First-principles data

Q: What does r2SCAN with spin-orbit coupling give for HfSnO3 (space group R3m)?
A: The r²SCAN single-axis weight of the spin polarisation at the bottom of the conduction band is 71 %, the r2SCAN spin splitting at the conduction band minimum is 4 meV, the fraction of the valence-band-edge spin texture along a single axis (r2SCAN) is 93 %, the spin splitting at the top of the valence band with the r2SCAN meta-GGA is 7 meV and the Rashba parameter at the conduction band minimum (r2SCAN) is 0.20 eV Å.